Calculated properties

Formula, Space group, Case, Method, Remark, Result, measured
Nb6Zn6N, Fd-3m, -, r2SCAN, -, real part of the dielectric constant at a wavelength of 633 nm 1.6; dielectric loss factor ε″ at 633 nm wavelength 26, -
C16H12, "P21/c, No. 14", -, r²SCAN+rVV10, -, stiffness matrix element C44 9.4 GPa; stiffness matrix element C55 5.1 GPa; stiffness matrix element C66 6.0 GPa; stiffness matrix element C15 8.5 GPa; stiffness matrix element C25 -1.9 GPa; stiffness matrix element C35 -0.2 GPa, -
In2TeO6, "P321, No. 150", "carbon substitutional on oxygen (C_O), Wyckoff position 6g (0.09, 0.21, 0.22), chemical potential limit giving the lowest defect formation energy", r²SCAN with HSE06 band edges, further charges may be stable, charge-state +4 formation energy (EF at the VB maximum) -4.81 eV; charge-state 0 formation energy (EF at the VB maximum) 5.67 eV, -
TlEuBr3, "Cmcm, No. 63", -, r²SCAN+rVV10, -, magnetization M 1.4 μB per atom, -
Fr2NaUCl6, "Fm-3m, No. 225", -, r²SCAN+U shifted to the HSE06 gap, -, optical absorption edge at 10 μm⁻¹ (direct transitions only) 3.12 eV; direct-transition absorption coefficient α(589 nm) 0.00 per μm; ideal PCE at 0.5 μm absorber thickness (direct transitions only) 3.8 %, -
C14H14CdN2O5S2, C2/c, -, r²SCAN+rVV10, -, N 2p PDOS per atom integrated over occupied states 3.7; occupied N 2p band centre relative to the VBM -4.39 eV; H 1s PDOS per atom integrated over occupied states 0.6; occupied H 1s band centre relative to the VBM -5.98 eV; Cd 4d PDOS per atom integrated over occupied states 10; occupied Cd 4d band centre relative to the VBM -6.23 eV, -
Zr3NbTe8, "R-3m, No. 166", -, r2SCAN, doubtful: it includes the strain energy of another functional's geometry, E_form -0.9 eV atom⁻¹, -
Sr6Cu(CN2)2N3, "P21/c, No. 14", -, r²SCAN shifted to the HSE06 gap, -, long-wavelength limit of the optical refractive index n∞ 2.17; optical permittivity ε_opt 4.71; index of refraction at 589 nm 2.34; optical birefringence (λ → ∞) 0.276; birefringence Δn at 589 nm 0.412; optical absorption edge at 1 μm⁻¹ (direct transitions only) 2.43 eV, -
Re4Si7, Cm, on the r2SCAN structure, HSE06 with spin-orbit coupling, -, calculated lowest direct bandgap 0.36 eV, "ReSi1.75 (alloy, triclinic, P1): smallest direct gap = 0.36 eV (298 K, optical measurements)"
Mg5CdO6, C2/m, "(111) surface, ending in Mg2O over O, from the bulk band edges", r2SCAN, -, E_vac − E_VBM 5.0 eV, -
Mg2RhAu3, "Pm, No. 6", -, r2SCAN, -, principal EFG component Vzz at the Rh site -1.62 ×10²¹ V/m², -
CaV4O8, Cm, "(10-1) surface, ending in half a plane of Ca over O", r2SCAN, -, E_vac − EF 3.4 eV, -
non-crystalline Al0.78Si0.22O1.61, -, -, r²SCAN+rVV10, a learned potential made the glass, optical dielectric constant 2.71; static relative permittivity 8.48, -
Ru3Sb2, P-3m1, -, MACE-MPA-0 (machine-learned potential), -, lowest optical phonon frequency at Γ (imaginary shown as negative) 109.8 1/cm, -
La2Zn2Sn, "Cmmm, No. 65", -, r2SCAN, -, bare intraband plasma frequency ħω_p 3.55 eV; minimum Drude plasma frequency over polarization directions 3.46 eV; energy of the lowest plasmon mode 12.54 eV; plasmonic quality factor −ε1/ε2 at 633 nm 0.02; percentage of solar radiation absorbed by an opaque slab 43 %; fraction of daylight transmitted by a 10-nm-thick film 28 %, -
SmCuPb, "P63mc, No. 186", free holes, HSE06, -, thermopower S with 1e+18 carriers/cm³ at 300 K -13 μV/K; thermopower S with 1e+19 carriers/cm³ at 300 K -13 μV/K; thermopower S with 1e+20 carriers/cm³ at 300 K -12 μV/K; thermopower S with 1e+21 carriers/cm³ at 300 K 1 μV/K, -